At the PET-OMat-S (machine-learned potential) level, Mo4TaTi3 (space group Pmmm, no. 47) shows a lowest optical phonon at the zone centre (negative if imaginary) of 74.91 cm⁻¹.